formula; space group; theory; remark; result
BaCaMg4Bi4; Cmmm, orthorhombic; DFT (PBEsol); -; energy of formation -0.5 eV/atom
TiV4Nb; F-43m, cubic; HSE06 hybrid DFT; without LO-TO splitting; top optical phonon 289 cm-1
LiBa3IrO6; C2/c; r2SCAN meta-GGA; -; net moment 0.0 μB/atom
Ba2IrN; P4/mmm; r²SCAN+rVV10; -; "permittivity at 633 nm (ε1) 2.1; permittivity at 633 nm (ε2) 13"
Sr2Pd4Ga3Si; P-4m2, tetragonal; r2SCAN meta-GGA; -; "shear modulus 22.4 GPa; Young's modulus 62.0 GPa; Poisson ratio 0.39; density 7.10 g/cm³; hydrostatic bulk modulus 90.4 GPa; universal anisotropy index 2.1"
Sr3Al2TiO8; P-3m1; r2SCAN meta-GGA; -; "quadrupole coupling size (Ti) 7.21 MHz; highest NQR line (Ti) 1.54 MHz"
RhV2Se4; C2/m, monoclinic; r2SCAN meta-GGA; -; "states at the Fermi level per eV per atom of its element (Rh 4d) 0.61; states at the Fermi level per eV per atom of its element (V 3d) 0.85; states at the Fermi level per eV per atom of its element (Se 4p) 0.16"
Pb4MgTi2WO12; I4/mmm, tetragonal; r2SCAN meta-GGA; -; "electrons per atom (filled shells, W 5d) 3.0; band centre from the valence band top (filled shells, W 5d) -4.62 eV; electrons per atom (filled shells, O 2p) 5.0; band centre from the valence band top (filled shells, O 2p) -2.46 eV"